GGA-PBEsol predicts that Sc2InGaN4 (#166) has a unit cell volume (hexagonal axes, 24 atoms) of 266.3 Å³ and a volume per atom of 11.10 Å³.